Simulation summary

compound, symmetry, method, result
TiSi, "Fm-3m, no. 225", PET-OMAD-S (machine-learned potential), unit cell volume (Z = 4) 127.0 Å³
TiPtSi, "Pnma, no. 62", r2SCAN meta-GGA, unit cell volume (Z = 4) 177.0 Å³
Sr4SiGeO8, "Cmmm, no. 65", MACE-MPA-0 (machine-learned potential), unit cell volume 361.2 Å³; number of atoms in the cell 28
CuAlCr4S8, "F-43m, no. 216", DFT (PBEsol), unit cell volume 949.2 Å³; number of atoms in the cell 56
AgI, F-43m, DFT (PBE), unit cell volume (Z = 4) 291.1 Å³
Ta2OsAl3, "P6_3/mmc, no. 194", DFT (PBEsol), unit cell volume (12 atoms) 182.2 Å³
MnFeB2, "Amm2, no. 38", r2SCAN meta-GGA, unit cell volume 66.41 Å³; number of atoms in the cell 8
Sn4S4Se3Te, "P3m1, no. 156", r2SCAN+D3(BJ), unit cell volume 304.0 Å³; number of formula units Z 1
GeSi2N4, P21/m, DFT-LDA, unit cell volume 153.5 Å³; number of formula units Z 2
Li5(O2)F3, "R3m, no. 160", r2SCAN meta-GGA, "unit cell volume (hexagonal axes, 30 atoms) 244.5 Å³"
Hf2Ti2VN5, "R3m, no. 160", DFT-LDA, unit cell volume (hexagonal axes) 294.3 Å³; number of atoms in the cell 30; volume per atom 9.810 Å³
WO2, "P6_3/mmc, no. 194", rev-vdW-DF2, unit cell volume 69.73 Å³; number of atoms in the cell 6
Hg2TiSe4, "C2, no. 5", DFT-LDA, unit cell volume 358.1 Å³; number of atoms in the cell 14
Mn7Ga, I4/mmm, DFT (PBEsol), unit cell volume 174.3 Å³; number of atoms in the cell 16
Sc8InSe6S6, "Pm, no. 6", r2SCAN meta-GGA, unit cell volume (21 atoms) 487.6 Å³
W5Fe, P4/mmm, DFT-LDA, unit cell volume (6 atoms) 87.72 Å³